DFT results

Q: What does DFT (PBE) give for HfMgO6Ta2 (No. 1)?
A: The volumetric mass density is 9.38 g/cm³, the crystal binding energy relative to isolated atoms is 6.78 eV per atom and the N(EF) is 0.08 per eV per atom.

Task: estimate the r2SCAN meta-GGA result for NaO3Os (No. 11).
Answer: volumetric mass density 8.00 g/cm³, decomposition energy ΔEd (compound minus competing phases) -60 meV/atom and crystal binding energy relative to isolated atoms 4.99 eV per atom

Task: estimate the r2SCAN meta-GGA result for C6Fe2N6Ru (No. 162) (without spin polarization).
Answer: volumetric mass density 3.40 g/cm³ and crystal binding energy relative to isolated atoms 5.63 eV per atom

Task: estimate the optB86b-vdW result for LuCl2F (Immm).
Answer: volumetric mass density 4.60 g/cm³ and decomposition energy ΔEd (compound minus competing phases) 20 meV/atom

Task: estimate the r2SCAN meta-GGA result for Fe2B3 (P63/mmc).
Answer: volumetric mass density 6.19 g/cm³, decomposition energy ΔEd (compound minus competing phases) 172 meV/atom, crystal binding energy relative to isolated atoms 5.62 eV per atom and N(EF) 0.35 per eV per atom

Q: What does r2SCAN meta-GGA give for LiYTiO4 (P4/nmm)?
A: The volumetric mass density is 4.31 g/cm³, the decomposition energy ΔEd (compound minus competing phases) is 49 meV/atom and the crystal binding energy relative to isolated atoms is 6.43 eV per atom.

Q: What does r2SCAN meta-GGA give for KO3Pa (No. 221)?
A: The volumetric mass density is 6.39 g/cm³ and the crystal binding energy relative to isolated atoms is 6.52 eV per atom.

Q: What does r2SCAN meta-GGA give for LiZn2 (No. 227)?
A: The volumetric mass density is 4.97 g/cm³, the decomposition energy ΔEd (compound minus competing phases) is 16 meV/atom, the crystal binding energy relative to isolated atoms is 1.69 eV per atom and the N(EF) is 0.27 per eV per atom.

Q: What does DFT (PBE) give for Pd3Tl (Pm-3m)?
A: The volumetric mass density is 12.75 g/cm³, the decomposition energy ΔEd (compound minus competing phases) is 31 meV/atom, the crystal binding energy relative to isolated atoms is 3.46 eV per atom and the N(EF) is 0.99 per eV per atom.

Q: What does r2SCAN meta-GGA give for Ba2O8SiTi2 (No. 7)?
A: The volumetric mass density is 4.29 g/cm³, the decomposition energy ΔEd (compound minus competing phases) is 39 meV/atom and the crystal binding energy relative to isolated atoms is 6.45 eV per atom.

Task: estimate the r2SCAN meta-GGA result for Ga3Li2Mg (No. 141).
Answer: volumetric mass density 4.11 g/cm³, crystal binding energy relative to isolated atoms 2.41 eV per atom and N(EF) 0.34 per eV per atom

Q: What does r2SCAN meta-GGA give for Os3Ta2Y (No. 123)?
A: The volumetric mass density is 16.17 g/cm³, the decomposition energy ΔEd (compound minus competing phases) is -27 meV/atom, the crystal binding energy relative to isolated atoms is 7.77 eV per atom and the N(EF) is 0.27 per eV per atom.

Q: What does r2SCAN+rVV10 give for La2Sb4Zn (No. 115)?
A: The volumetric mass density is 6.93 g/cm³, the decomposition energy ΔEd (compound minus competing phases) is -45 meV/atom, the crystal binding energy relative to isolated atoms is 3.99 eV per atom and the N(EF) is 0.37 per eV per atom.

Task: estimate the r2SCAN meta-GGA result for B2BaO5Sr (No. 2).
Answer: volumetric mass density 4.10 g/cm³ and crystal binding energy relative to isolated atoms 6.36 eV per atom

Task: estimate the r2SCAN meta-GGA result for Ag2F6NiPd (No. 148).
Answer: volumetric mass density 6.33 g/cm³, decomposition energy ΔEd (compound minus competing phases) 4 meV/atom and crystal binding energy relative to isolated atoms 3.55 eV per atom

Task: estimate the r2SCAN meta-GGA result for CaCoNi4 (P6/mmm).
Answer: volumetric mass density 6.83 g/cm³, decomposition energy ΔEd (compound minus competing phases) 44 meV/atom, crystal binding energy relative to isolated atoms 4.28 eV per atom and N(EF) 0.76 per eV per atom